First-principles data

SiS<sub>2</sub> (Pna2<sub>1</sub>), 600 K; DFT (r2SCAN); lattice thermal conductivity within one 100 nm grain (a): 2.6 W/(m K); lattice thermal conductivity within one 100 nm grain (b): 2.0 W/(m K); lattice thermal conductivity within one 100 nm grain (c): 2.9 W/(m K)
Sc2Cu2Si3 (Cmcm); DFT (r2SCAN); mean Bader charge (Sc): 1.54 e; mean Bader charge (Cu): -0.37 e; mean Bader charge (Si): -0.77 e
RhPtCuIn (F-43m); DFT (r2SCAN); plasma frequency: 5.16 eV; rms Fermi velocity: 7.98 ×10⁵ m/s; resistivity times mean free path: 16.2 ×10⁻¹⁶ Ω m²
chalcopyrite MgGeAs<sub>2</sub>(001) grown on orthorhombic LaYO<sub>3</sub>(100); r²SCAN+rVV10; work of separation: 1.34 J/m²; shortest distance across: 1.95 Å; interface dipole: 1.71 eV
Pt<sub>9</sub>Zn<sub>2</sub>Ga (P4/mmm); DFT (r2SCAN); volume: 15 Å³/atom
Bi2Mn2O7 (Fd-3m), (111) surface; r²SCAN+U (remark: may be polar); surface energy: 0.8 J/m2
BaMnF<sub>6</sub> (R-3m); r²SCAN+U; net moment: 0.4 μB/atom
LiLaYTiO<sub>5</sub>Cl (P4/nmm); hybrid DFT (HSE06); theoretical least direct gap: 3.35 eV
CaYAl<sub>3</sub>O<sub>7</sub> (Cmm2); DFT (r2SCAN) (remark: signs depend on the cell's orientation); electrons' part of the Pockels coefficient (r51): 0.10 pm/V; electrons' part of the Pockels coefficient (r33): 0.03 pm/V; electrons' part of the Pockels coefficient (r42): -0.14 pm/V; electrons' part of the Pockels coefficient (r13): 0.09 pm/V; electrons' part of the Pockels coefficient (r23): -0.14 pm/V
ScRhPdCu (Pmmm); DFT (r2SCAN); nearest neighbours (Pd–Cu): 2.68 Å; nearest neighbours (Sc–Rh): 2.68 Å
In<sub>4</sub>Se<sub>3</sub>S (R3m), 1 GPa; PET-MAD-S 1.6+D3(BJ) (machine-learned potential); lowest optical phonon at the zone centre (negative if imaginary): 22.83 cm⁻¹
Ca<sub>2</sub>HgPb (Fm-3m); DFT (r2SCAN); lowest optical phonon at the zone centre (negative if imaginary): 46.14 cm⁻¹